Computed values

C3H11N11O3 (P-1) by r2SCAN+rVV10 -> energy above the hull (EAH) 435 meV atom⁻¹, crystal binding energy relative to isolated atoms 3.98 eV/atom, D_calc 1.65 g/cm³
MgMnSnF6 (P312, #149) by r2SCAN+U -> energy above the hull (EAH) 70 meV atom⁻¹, D_calc 4.03 g/cm³, E_form (SOC) -3.000 eV/atom
Sr2EuOsO6 (P21/c, #14) by r2SCAN -> energy above the hull (EAH) 0.0 meV atom⁻¹, crystal binding energy relative to isolated atoms 5.65 eV/atom, D_calc 7.19 g/cm³, E_form (SOC) -2.564 eV/atom
La2Ni (P-62m, #189) by r2SCAN -> energy above the hull (EAH) 44 meV atom⁻¹, crystal binding energy relative to isolated atoms 4.34 eV/atom, electronic density of states at the Fermi level N(EF) 1.10 per eV per atom, D_calc 6.91 g/cm³
SrAg2PuF8 (Pmmm, #47) by r2SCAN+U -> energy above the hull (EAH) 26 meV atom⁻¹, D_calc 6.26 g/cm³
CaSnO3 (P21/c) by r2SCAN -> energy above the hull (EAH) 52 meV atom⁻¹, crystal binding energy relative to isolated atoms 5.22 eV/atom, D_calc 5.33 g/cm³, E_form (SOC) -2.443 eV/atom; vs lab value: CaSnO3 (perovskite type, Pnma): density = 5.572 g/cm³ (X-ray cell volume)
Y6Cu11O24 (P-1, #2) by r2SCAN -> energy above the hull (EAH) 28 meV atom⁻¹, crystal binding energy relative to isolated atoms 5.20 eV/atom, D_calc 5.92 g/cm³
RbNaMgBr4 (P21/m, #11) by r2SCAN+rVV10 -> energy above the hull (EAH) 59 meV atom⁻¹, crystal binding energy relative to isolated atoms 3.16 eV/atom, D_calc 3.32 g/cm³
Na4Y3BiO8 (R-3m, #166) by r2SCAN -> energy above the hull (EAH) 29 meV atom⁻¹, crystal binding energy relative to isolated atoms 5.24 eV/atom, D_calc 5.13 g/cm³, E_form (SOC) -2.601 eV/atom
Ce4CI2BrCl2 (C2/m, #12) by r2SCAN+U (remark: One compound that might be among its lowest competing phases, Ce10C4I15 (structure by analogy, space group P-1, with 29 atoms in its primitive cell), went uncalculated, so the energy above the hull may be too low) -> energy above the hull (EAH) 4 meV atom⁻¹
CaFeV(P2O7)2 (P1, #1) by r2SCAN+U -> energy above the hull (EAH) 34 meV atom⁻¹, D_calc 3.01 g/cm³
C4H12O10Sr (P-1) by r2SCAN+rVV10 -> energy above the hull (EAH) 74 meV atom⁻¹, crystal binding energy relative to isolated atoms 4.49 eV/atom, D_calc 2.10 g/cm³